tetragonal F$_6$GeHg [P4/mmm]
functional: r²SCAN+D3(BJ)
volume of the unit cell (Z = 1): 147.6 Å³

orthorhombic AsScTe [Pnma]
functional: r2SCAN
volume of the unit cell (12 atoms): 270.0 Å³

tetragonal CuFeHf$_2$ [P4/mmm]
functional: PBEsol
volume of the unit cell (Z = 1): 62.56 Å³
volume per atom: 15.64 Å³

triclinic As$_6$NPSn$_4$Zn$_4$ [P1]
functional: PBEsol
volume of the unit cell: 366.5 Å³
number of atoms in the cell: 16
volume per atom: 22.91 Å³

orthorhombic Cs$_2$PtSe$_2$ [Immm]
functional: r²SCAN+rVV10
volume of the unit cell: 315.1 Å³
number of atoms in the cell: 10

Ti2Sn3O10 [Cmm2]
functional: PBE
volume of the unit cell (Z = 4): 708.8 Å³
volume per atom: 11.81 Å³

monoclinic Cl$_4$CsK$_2$Rb [P2/m]
functional: PET-OMat-S+D3(BJ) (machine-learned potential)
volume of the unit cell: 278.3 Å³
number of atoms in the cell: 8
volume per atom: 34.79 Å³

monoclinic BaBiO$_3$ [C2/m]
functional: MACE-MPA-0 (machine-learned potential)
volume of the unit cell (20 atoms): 343.8 Å³

rhombohedral CuO$_3$Ta [R-3c]
functional: SevenNet-0+D3(BJ) (machine-learned potential)
volume of the unit cell (hexagonal axes, Z = 6): 334.0 Å³
volume per atom: 11.13 Å³

trigonal Al$_6$Cu$_2$Mo$_3$Nb [P3m1]
functional: PBEsol
volume of the unit cell (12 atoms): 168.6 Å³

cubic Cd$_2$Ir [Fm-3m]
functional: MACE-MPA-0 (machine-learned potential)
volume of the unit cell: 264.4 Å³
number of atoms in the cell: 12

rhombohedral BaTiO3 [R3m]
functional: PBEsol
volume of the unit cell (hexagonal axes, Z = 3): 190.4 Å³